compound, symmetry, method, result
Pd2Ir2GeSi, "P3m1, no. 156", PET-OMat-S (machine-learned potential), unit cell volume (6 atoms) 92.02 Å³
CuAu, "Pm-3m, no. 221", MACE-MPA-0 (machine-learned potential), unit cell volume 30.25 Å³; number of atoms in the cell 2
Bi4Se3, "R-3m, no. 166", PBEsol, unit cell volume (hexagonal axes) 621.7 Å³; number of formula units Z 3; volume per atom 29.60 Å³
scandium oxide, "R-3c, no. 167", r2SCAN+rVV10, "unit cell volume (hexagonal axes, Z = 6) 347.9 Å³; volume per atom 11.60 Å³"
Ag4PdY5, "P4/mmm, no. 123", r2SCAN, unit cell volume (Z = 1) 233.2 Å³; volume per atom 23.32 Å³
NiSnBr6, R3, rev-vdW-DF2, "unit cell volume (hexagonal axes, 24 atoms) 678.4 Å³; volume per atom 28.27 Å³"
Hf5IrBi2, I4/mcm, r2SCAN, unit cell volume 693.8 Å³; number of atoms in the cell 32; volume per atom 21.68 Å³
wurtzite cadmium telluride, -, PBE+D3, unit cell volume (Z = 2) 139.9 Å³; volume per atom 34.98 Å³
La3I7, "P-3, no. 147", r2SCAN+rVV10, unit cell volume 845.4 Å³; number of formula units Z 2
Sc2BC2, I4/mmm, vdW-DF-C09, unit cell volume (Z = 2) 115.9 Å³; volume per atom 11.59 Å³
In2YN3, "Immm, no. 71", PBE, unit cell volume 163.7 Å³; number of formula units Z 2
Cu2SiTe4, "I-42m, no. 121", r2SCAN, unit cell volume 387.5 Å³; number of atoms in the cell 14; volume per atom 27.68 Å³
Ag5Pt3, "Cmmm, no. 65", PET-MAD-S 1.6 (machine-learned potential), unit cell volume 262.9 Å³; number of formula units Z 2; volume per atom 16.43 Å³
HfCu2TeSeS, "C2/m, no. 12", r2SCAN, unit cell volume 540.5 Å³; number of formula units Z 4; volume per atom 22.52 Å³
CuAu-I AlGaAs2, -, optPBE-vdW, unit cell volume 95.56 Å³; number of formula units Z 1; volume per atom 23.89 Å³
B6N5Sb, "Cm, no. 8", PBE+D3(BJ), unit cell volume 296.8 Å³; number of formula units Z 2
Cs2MgGeSe4, C2, PBE, unit cell volume 601.6 Å³; number of formula units Z 2
HgAu4Hf, "C2/m, no. 12", PBEsol, unit cell volume (12 atoms) 219.0 Å³; volume per atom 18.25 Å³
GaHf4Si, "I422, no. 97", MACE-MPA-0 (machine-learned potential), unit cell volume (12 atoms) 228.5 Å³
KCuSe, P63/mmc, optB86b-vdW, unit cell volume (6 atoms) 143.9 Å³
LaIr, P63/mmc, PET-OMat-S (machine-learned potential), unit cell volume (Z = 2) 101.6 Å³; volume per atom 25.39 Å³
Na2Cd2SnAs, P4mm, r2SCAN, unit cell volume 151.0 Å³; number of formula units Z 1; volume per atom 25.16 Å³
ZrSc2CsTe2, "P4/mmm, no. 123", PBEsol, unit cell volume 166.3 Å³; number of formula units Z 1
Ru2TiSi, "Fm-3m, no. 225", PBEsol, unit cell volume (Z = 4) 209.1 Å³
ZrPbS3Se, Cmc21, HSE06+D3(BJ), unit cell volume (24 atoms) 552.1 Å³
ScAl3N4, P3m1, HSE06, unit cell volume 86.88 Å³; number of formula units Z 1
Mn2NiSe3, "P6_3/mcm, no. 193", r2SCAN+rVV10, unit cell volume 222.0 Å³; number of atoms in the cell 12
InHg2Sr, "Cmcm, no. 63", r2SCAN+rVV10, unit cell volume 421.8 Å³; number of formula units Z 4
Si(CN2)2, Pn-3m, r2SCAN, unit cell volume 292.9 Å³; number of atoms in the cell 14
Pb2TeSe, "P4/mmm, no. 123", GFN1-xTB (tight binding), unit cell volume 112.9 Å³; number of formula units Z 1; volume per atom 28.23 Å³
ScCoAl, Amm2, r2SCAN, unit cell volume (24 atoms) 373.2 Å³
PdBa2S, "R-3m, no. 166", HSE06, unit cell volume (hexagonal axes) 408.5 Å³; number of atoms in the cell 12; volume per atom 34.04 Å³